First-principles data

hybrid DFT (HSE06) gives BaNdCuO5B (P4bm, tetragonal) (remark: 4f levels left out) a computed E_gap of 2.8 eV.
DFT (r2SCAN) predicts that NbPt5Zn (P4/mmm) has a computed E_gap of 0.0 eV.
r²SCAN+rVV10 predicts that AgRh3Ba8 (R-3m, rhombohedral) has a computed E_gap of 0.0 eV.
hybrid DFT (HSE06) gives AuIrV6 (Pm-3, cubic) a computed E_gap of 0.0 eV.